Calculated properties

According to r2SCAN, trigonal Zn₃Li₂P₂H₂ in P3m1 has a V/N of 17.3 Å³ per atom.